| Formula | Symmetry | Theory | Result |
|---|---|---|---|
| YNi3Cu2 | P6/mmm, hexagonal | r2SCAN meta-GGA | plasma frequency 3.88 eV; rms Fermi velocity 3.43 ×10⁵ m/s; resistivity times mean free path 12.0 ×10⁻¹⁶ Ω m²; lowest plasma frequency 3.53 eV; highest plasma frequency 4.51 eV; resistivity times mean free path along best axis 10.5 ×10⁻¹⁶ Ω m² |
| CoPtBe2 | Fm-3m, cubic | r2SCAN meta-GGA | plasma frequency 5.78 eV; rms Fermi velocity 7.60 ×10⁵ m/s; resistivity times mean free path 11.6 ×10⁻¹⁶ Ω m² |
| Ba2Ir12Si7 | P-6 | r2SCAN meta-GGA | plasma frequency 2.10 eV; rms Fermi velocity 2.62 ×10⁵ m/s; resistivity times mean free path 31.2 ×10⁻¹⁶ Ω m²; lowest plasma frequency 1.58 eV; highest plasma frequency 2.86 eV; resistivity times mean free path along best axis 17.3 ×10⁻¹⁶ Ω m² |
| CaSc4Te6 | Cmcm, orthorhombic | r2SCAN+rVV10 | plasma frequency 2.29 eV; rms Fermi velocity 3.44 ×10⁵ m/s; resistivity times mean free path 34.4 ×10⁻¹⁶ Ω m²; lowest plasma frequency 0.65 eV; highest plasma frequency 2.88 eV; resistivity times mean free path along best axis 22.6 ×10⁻¹⁶ Ω m² |
| ScNi3 | P6_3/mmc, hexagonal | r2SCAN meta-GGA | plasma frequency 3.64 eV; rms Fermi velocity 2.90 ×10⁵ m/s; resistivity times mean free path 13.2 ×10⁻¹⁶ Ω m²; lowest plasma frequency 2.93 eV; highest plasma frequency 4.76 eV; resistivity times mean free path along best axis 6.90 ×10⁻¹⁶ Ω m² |
| Zr2Zn3Al3 | Pmmm, orthorhombic | r2SCAN meta-GGA | plasma frequency 5.04 eV; rms Fermi velocity 7.66 ×10⁵ m/s; resistivity times mean free path 15.9 ×10⁻¹⁶ Ω m²; lowest plasma frequency 4.74 eV; highest plasma frequency 5.18 eV; resistivity times mean free path along best axis 14.8 ×10⁻¹⁶ Ω m² |
| VMnRu4Si2 | R-3m, rhombohedral | r2SCAN meta-GGA | plasma frequency 2.86 eV; rms Fermi velocity 3.42 ×10⁵ m/s; resistivity times mean free path 21.9 ×10⁻¹⁶ Ω m²; lowest plasma frequency 2.51 eV; highest plasma frequency 3.02 eV; resistivity times mean free path along best axis 20.4 ×10⁻¹⁶ Ω m² |
| Au4Bi | Imma, orthorhombic | r2SCAN meta-GGA | plasma frequency 4.83 eV; rms Fermi velocity 7.84 ×10⁵ m/s; resistivity times mean free path 17.9 ×10⁻¹⁶ Ω m²; lowest plasma frequency 3.73 eV; highest plasma frequency 5.30 eV; resistivity times mean free path along best axis 14.6 ×10⁻¹⁶ Ω m² |
| FeCo4Zn2 | Cmmm, orthorhombic | r2SCAN meta-GGA | plasma frequency 6.06 eV; rms Fermi velocity 5.35 ×10⁵ m/s; resistivity times mean free path 9.93 ×10⁻¹⁶ Ω m²; lowest plasma frequency 5.88 eV; highest plasma frequency 6.25 eV; resistivity times mean free path along best axis 8.45 ×10⁻¹⁶ Ω m² |
| CrMnP | P-62m | r2SCAN meta-GGA | plasma frequency 2.10 eV; rms Fermi velocity 2.67 ×10⁵ m/s; resistivity times mean free path 32.9 ×10⁻¹⁶ Ω m²; lowest plasma frequency 1.83 eV; highest plasma frequency 2.55 eV; resistivity times mean free path along best axis 22.6 ×10⁻¹⁶ Ω m² |
| MgTi5S10 | P-1, triclinic | r2SCAN meta-GGA | plasma frequency 2.30 eV; rms Fermi velocity 2.95 ×10⁵ m/s; resistivity times mean free path 29.1 ×10⁻¹⁶ Ω m²; lowest plasma frequency 0.84 eV; highest plasma frequency 2.85 eV; resistivity times mean free path along best axis 19.4 ×10⁻¹⁶ Ω m² |
| Hf3Mn2Rh | P4/mmm, tetragonal | r2SCAN meta-GGA | plasma frequency 3.41 eV; rms Fermi velocity 3.32 ×10⁵ m/s; resistivity times mean free path 16.1 ×10⁻¹⁶ Ω m²; lowest plasma frequency 2.97 eV; highest plasma frequency 3.61 eV; resistivity times mean free path along best axis 13.6 ×10⁻¹⁶ Ω m² |